| Compound | Space group | Functional | Result |
|---|---|---|---|
| Ag7Cu | Pmmm | GFN1-xTB (tight binding) | total energy with respect to the P4/mmm structure 7.18 meV per atom |
| RhTa | P2_1/m | DFT-PBEsol | total energy with respect to the P4/mmm structure 13.32 meV per atom; ν_H 0.347; polycrystalline longitudinal elastic wave velocity v_l 4.895 km/s; transverse sound velocity v_t of the polycrystalline aggregate 2.366 km/s; elastic Debye temperature θ_D 317.3 K |